DFT results

PBEsol gives RaCa2Sb2 [P-3m1, #164] a unit cell volume (Z = 1) of 195.2 Å³.
r²SCAN+D3(BJ) gives YInS3 [Cm, #8] a unit cell volume of 253.2 Å³ and a number of formula units Z of 2.
PBEsol predicts that TaZnAl2 [P4/mmm] has a unit-cell volume of 60.53 Å³, a number of formula units Z of 1 and a volume per atom of 15.13 Å³.
PBE predicts that fcc metallic silver has a volume of the conventional unit cell (4 atoms) of 71.31 Å³.
WC predicts that Zn3VN3 [P63/mmc, #194] has a unit cell volume of 164.9 Å³ and a number of atoms in the cell of 14.
PBEsol predicts that MgY2Ag [P4/mmm, #123] has a unit cell volume of 98.12 Å³ and a number of atoms in the cell of 4.
PBEsol+D3(BJ) predicts that AlGa3P4 [P-43m, #215] has a unit cell volume of 160.9 Å³ and a number of formula units Z of 1.
PET-OMat-S (machine-learned potential) predicts that V2B3 [Cmcm, #63] has a unit cell volume (20 atoms) of 167.0 Å³.